r2SCAN+SOC run on C7H7NO5U in #2 finished: valence spin splitting = 0.00 meV, valence spin splitting coefficient α = 0.00 eV Å, conduction spin splitting = 0.00 meV, conduction spin splitting coefficient α = 0.00 eV Å